First-principles data

Crystal  Symmetry  Case  Functional  Result
InZn₂Ni  No. 63  -  r2SCAN  Fermi-level density of states 0.29 per eV per atom
BiRhMg₄  No. 15  -  r2SCAN  interband contribution to ε2 at 0.5 eV 32; interband contribution to ε2 at 0.75 eV 30; interband contribution to ε2 at 1 eV 19; interband contribution to ε2 at 1.25 eV 15; interband contribution to ε2 at 1.5 eV 19; interband contribution to ε2 at 2 eV 19
HfMgLi₂S₄  No. 119  -  r2SCAN  shortest Hf–S distance 2.50 Å; shortest Li–S distance 2.57 Å; shortest Mg–S distance 2.58 Å
Ga₂Ir₂Na  No. 127  -  r2SCAN  shortest Ir–Ga distance 2.57 Å; shortest Na–Ga distance 2.83 Å
SnTlSrNa  No. 216  -  r2SCAN  average Bader charge of Na 0.79 e; average Bader charge of Sr 1.29 e; average Bader charge of Tl -0.56 e; average Bader charge of Sn -1.53 e
GaZn₅Ti₄  No. 12  -  r2SCAN  plasma energy 2.84 eV; rms Fermi velocity ⟨v_F²⟩^(1/2) 3.44 ×10⁵ m/s; ρ0λ product 22.0 ×10⁻¹⁶ Ω m²; ħω_p,min 2.05 eV; maximum plasma energy ħω_p 3.85 eV; ρλ along the most favorable axis 12.2 ×10⁻¹⁶ Ω m²
Co₂CaSiP  No. 107  -  r2SCAN  d ln M/d ln V 5.06; K 110 GPa
Ga₃PtSc₂  No. 156  -  r2SCAN  G-modulus 44.4 GPa; Young's modulus 116 GPa; Poisson's ratio ν 0.30; calculated density 7.62 g/cm^3; K 90.7 GPa; universal anisotropy index A^U 0.87
Zn₃HgBeS₅  No. 44  -  r2SCAN  volume 19.6 Å3/atom
RaSrTa2O7  Immm  -  r2SCAN  formation energy -3.30 eV per atom
Mg₄RbP₂As  No. 123  -  PET-OMat-S+D3(BJ) (machine-learned potential)  lowest ω_opt(Γ) (< 0 if imaginary) 47.96 cm-1
Ac₂O₃  No. 164  -  r2SCAN  one-dimensional r.m.s. amplitude of vibration of actinium atoms at 0 K 0.030 Å; one-dimensional r.m.s. amplitude of vibration of oxygen atoms at 0 K 0.064 Å
cubic PbF₂(110)/cubic InP(110) junction  -  -  r2SCAN+rVV10 with HSE06 band edges  valence band lineup (PbF₂ measured from InP) -2.47 eV; conduction band lineup (PbF₂ measured from InP) 1.58 eV
Cu₄EuAs₂  No. 166  -  r2SCAN  absorption cross section per particle volume (C_abs/V) for a small sphere immersed in water, 400 to 700 nm 14 μm²/μm³; absorption cross section per particle volume (C_abs/V) for a small sphere immersed in water, 700 to 1350 nm 6.6 μm²/μm³
Nb₂Rb₃AsSe₁₁  No. 9  r2SCAN+rVV10 optimized structure  HISS  computed band gap 2.24 eV
Ni₃Ta₂S₈(110) surface  No. 55  terminated by Ni over S, S and Ta  r2SCAN  depth of empty surface states below the conduction band minimum 0.13 eV; directionally averaged tensile surface stress 0.1 N/m